Simulation summary

* triclinic C<sub>31</sub>H<sub>41</sub>ClCuN<sub>5</sub>O (P1): r2SCAN + SOC VB spin splitting 0.00 meV, energy separation of the spin-split conduction bands 0.00 meV
* orthorhombic Ca<sub>11</sub>InSb<sub>9</sub> (Iba2): r2SCAN+rVV10 shifted to the HSE06 gap long-wavelength index of refraction 3.48, ε<sub>inf</sub> 12.1, refractive index at 589 nm 4.72, optical birefringence (λ → ∞) 0.232, Δn(589 nm) 0.911, direct absorption edge (α = 1 μm⁻¹) 1.55 eV
* Ba2Au4GeSi3 (P-4m2): r2SCAN n(Ge 4p) per atom summed over filled states 3.0, mean energy of the filled germanium 4p states measured from the Fermi level -3.25 eV, n(Si 3p) per atom summed over filled states 3.2, mean energy of the filled silicon 3p states measured from the Fermi level -3.06 eV
* Cc Cu2GeSe3(010) on Fd-3m La2Hf2O7(110): r2SCAN+rVV10 with HSE06 band edges valence band offset (film relative to the substrate) 2.40 eV, conduction band offset (film relative to the substrate) -3.02 eV
* Ba4 Er1 O12 Ru3 (Cm): r2SCAN ΔH<sub>f</sub> -2.41 eV/atom
* cubic Mn<sub>2</sub>ZrGa (Fm-3m): r2SCAN mass density 7.06 g cm⁻³, energy relative to competing phases 177 meV atom⁻¹, energy of cohesion 3.93 eV/atom, D(E<sub>F</sub>) 0.67 per eV per atom
* tetragonal arsenic pentoxide: r2SCAN Fröhlich coupling constant for electrons 1.62, Fröhlich polaron binding energy for electrons 123.1 meV, large-polaron mass m<sub>pol</sub> (electrons) 0.538 m_0, high-frequency relative permittivity used in polaron modelling 3.37
* monoclinic K<sub>5</sub>TlBr<sub>6</sub> (C2/m): r2SCAN+rVV10 Pugh's ratio B/G 2.11, compressional wave velocity 2.94 km s⁻¹, shear wave velocity 1.59 km s⁻¹, mean sound velocity v<sub>m</sub> 1.77 km s⁻¹, θ<sub>D</sub> 161 K, minimum lattice contribution to the thermal conductivity 0.32 W/m·K
* tetragonal BaCa<sub>3</sub>Zn<sub>4</sub> (P4/mmm): r2SCAN Re(ε) at 633 nm -5.8, optical dielectric constant (imaginary part, 633 nm) 13
* Ag3 K2 P2 Rb1 (R-3m): r2SCAN+rVV10 E<sub>hull</sub> 0.0 meV atom⁻¹, energy of cohesion 2.81 eV/atom, mass density 4.35 g cm⁻³
* orthorhombic YIrIn<sub>2</sub> (Cmcm): r2SCAN density of states at the Fermi level with spin-orbit coupling 0.54 per eV per atom
* trigonal Rb<sub>3</sub>KTc<sub>2</sub>O<sub>8</sub> (P-3m1): HSE06 maximum absolute site-projected moment within Tc spheres 0.42 Bohr magnetons